Computed values

With r2SCAN+U, we obtain for inverse spinel NiFe2O4 (space group Imma) a rms displacement at 298 K (Ni, a) of 0.065 Å, a rms displacement at 298 K (Ni, b) of 0.063 Å, a rms displacement at 298 K (Ni, c) of 0.064 Å, a rms displacement at 298 K (Fe, a) of 0.062 Å, a rms displacement at 298 K (Fe, b) of 0.066 Å and a rms displacement at 298 K (Fe, c) of 0.064 Å.

Calculations on sodium hydrogen selenate (space group P21/c, #14) with DFT (r2SCAN) yield a rms displacement at 298 K (Na, a) of 0.134 Å, a rms displacement at 298 K (Na, b) of 0.138 Å, a rms displacement at 298 K (Na, c) of 0.136 Å, a rms displacement at 298 K (H, a) of 0.186 Å, a rms displacement at 298 K (H, b) of 0.147 Å and a rms displacement at 298 K (H, c) of 0.188 Å.

Calculations on Na5NpO6 (space group C2/m) with DFT (r2SCAN) yield a rms displacement at 298 K (Na, a) of 0.138 Å, a rms displacement at 298 K (Na, b) of 0.105 Å, a rms displacement at 298 K (Na, c) of 0.138 Å, a rms displacement at 298 K (Np, a) of 0.068 Å, a rms displacement at 298 K (Np, b) of 0.066 Å and a rms displacement at 298 K (Np, c) of 0.071 Å.

With DFT (r2SCAN), we obtain for yttrium oxytungstate (space group P212121, #19) a rms displacement at 298 K (O, a) of 0.085 Å, a rms displacement at 298 K (O, b) of 0.085 Å and a rms displacement at 298 K (O, c) of 0.081 Å.

Calculations on Ti3Pt4Bi2Sb2 (space group I-42m, #121) with DFT (r2SCAN) yield a rms displacement at 298 K (Sb, c) of 0.079 Å and a rms displacement at 298 K (Sb, perpendicular to c) of 0.070 Å.

Calculations on LiNiAsO4 (space group Pnma, #62) with r2SCAN+U yield a rms displacement at 298 K (Li, a) of 0.163 Å, a rms displacement at 298 K (Li, b) of 0.127 Å, a rms displacement at 298 K (Li, c) of 0.109 Å, a rms displacement at 298 K (Ni, a) of 0.068 Å, a rms displacement at 298 K (Ni, b) of 0.071 Å and a rms displacement at 298 K (Ni, c) of 0.071 Å.

With DFT (r2SCAN), we obtain for Ag6ZnF8 (space group R-3, #148) a rms displacement at 298 K (Ag, c) of 0.136 Å, a rms displacement at 298 K (Ag, perpendicular to c) of 0.145 Å, a rms displacement at 298 K (Zn, c) of 0.103 Å, a rms displacement at 298 K (Zn, perpendicular to c) of 0.108 Å, a rms displacement at 298 K (F, c) of 0.153 Å and a rms displacement at 298 K (F, perpendicular to c) of 0.142 Å.

Calculations on YZn3N3 (space group P63/mmc, #194) with DFT (r2SCAN) yield a rms displacement at 298 K (Y, c) of 0.072 Å, a rms displacement at 298 K (Y, perpendicular to c) of 0.058 Å, a rms displacement at 298 K (Zn, c) of 0.080 Å, a rms displacement at 298 K (Zn, perpendicular to c) of 0.086 Å, a rms displacement at 298 K (N, c) of 0.071 Å and a rms displacement at 298 K (N, perpendicular to c) of 0.069 Å.

Calculations on Cu2ZnGeSe2S2 (space group Pmn21, #31) with DFT (r2SCAN) yield a rms displacement at 298 K (Ge, a) of 0.088 Å, a rms displacement at 298 K (Ge, b) of 0.088 Å, a rms displacement at 298 K (Ge, c) of 0.085 Å, a rms displacement at 298 K (Se, a) of 0.091 Å, a rms displacement at 298 K (Se, b) of 0.092 Å and a rms displacement at 298 K (Se, c) of 0.092 Å.

With DFT (r2SCAN), we obtain for Na3NpO4 (space group Fmmm) a rms displacement at 298 K (Na, a) of 0.102 Å, a rms displacement at 298 K (Na, b) of 0.190 Å, a rms displacement at 298 K (Na, c) of 0.102 Å, a rms displacement at 298 K (Np, a) of 0.064 Å, a rms displacement at 298 K (Np, b) of 0.077 Å and a rms displacement at 298 K (Np, c) of 0.059 Å.

Calculations on ordered CdSn0.5Si0.5P2 (space group I-4, #82) with DFT (r2SCAN) yield a rms displacement at 298 K (Cd, c) of 0.117 Å, a rms displacement at 298 K (Cd, perpendicular to c) of 0.112 Å, a rms displacement at 298 K (Sn, c) of 0.088 Å, a rms displacement at 298 K (Sn, perpendicular to c) of 0.091 Å, a rms displacement at 298 K (Si, c) of 0.084 Å and a rms displacement at 298 K (Si, perpendicular to c) of 0.086 Å.

With DFT (r2SCAN), we obtain for MnNb3S6 (space group P6322) a rms displacement at 298 K (Mn, c) of 0.078 Å, a rms displacement at 298 K (Mn, perpendicular to c) of 0.098 Å, a rms displacement at 298 K (Nb, c) of 0.072 Å, a rms displacement at 298 K (Nb, perpendicular to c) of 0.063 Å, a rms displacement at 298 K (S, c) of 0.077 Å and a rms displacement at 298 K (S, perpendicular to c) of 0.073 Å.